DFT results

Calculations on K2AgF4 (space group P21/c) with r2SCAN yield a strongest hopping in the frontier d bands of 0.012 eV, a spread of the frontier d orbitals' levels of 0.00 eV, a width of the frontier d band of 0.13 eV and a dimensions in which the strong hoppings join the ions of 2.